Computed values

We ran r2SCAN on the Ti-Ga compound Ti₂Ga (space group I4/mmm, #139) and found that its magnetic moment is 0.00 μB/formula unit.
When the zirconium tantalum carbide Zr₂TaC₃ (space group Immm, #71) is calculated with PBE, the total spin moment per formula unit is 0.00 μB.
When the manganese iridium phosphide MnIrP (space group P6̄2m, #189) is calculated with HSE06 (remark: another spin order may be lower), the total spin moment is 4.27 μB per formula unit.
When the Ta-Al compound Ta₃Al₂ (space group Cmmm, #65) is calculated with r2SCAN, the net moment per formula unit is 0.00 μB.